Calculated properties

* SnZnAg2Te2S2 (Fmm2): GW (G0W0@HSE06) computed lowest direct bandgap 0.60 eV, VBM quasiparticle weight Z 0.72, renormalisation factor Z at the conduction-band minimum 0.74
* Fe14CoSi (Cmmm): DFT (r2SCAN) Drude plasma frequency 4.43 eV, Fermi-surface rms average of v_F 4.06 ×10⁵ m/s, product of resistivity and mean free path 12.8 ×10⁻¹⁶ Ω m², smallest principal plasma frequency 4.35 eV, largest principal plasma frequency 4.59 eV, resistivity–mean free path product along the best axis 11.6 ×10⁻¹⁶ Ω m²
* PdNiNb (Pmmn): DFT (r2SCAN) unscreened plasma energy of the conduction electrons 5.27 eV, lowest unscreened intraband plasma energy over electric-field directions 3.47 eV, ħω of the lowest plasmon 11.67 eV, solar absorptance α_s (opaque) 41 %, fraction of daylight transmitted by a 10-nm-thick film 17 %, width of the hyperbolic region 0.00 eV
* BiIn2Ca (P4/mmm), neutral Ca interstitial (Ca_i), 32-atom cell: vdW-DF-C09 near-Fermi-level density of states (DOS, window half-width ≈ 0.4 eV) 0.422 states/eV per atom
* Tl2MgCl3F (Immm): r²SCAN+rVV10 computed VBM–CBM gap 2.71 eV
* Fe5Ni (P4/mmm): LDA+SOC (remark: not the ground state) computed VBM–CBM gap 0.00 eV
* zircon-type hafnium(IV) silicate, complex formed by a Ti dopant on a Hf site and a P dopant on a Si site (TiHf–PSi): hybrid DFT (HSE06) transition level ε(-2/-3) measured from the VBM 6.41 eV, transition level ε(-2/-3) measured down from the CBM 0.83 eV
* Au3Ho (Pmmn): DFT (r2SCAN) width of the hyperbolic region 0.00 eV, ⟨ε_2^inter⟩ (800–2500 nm) 44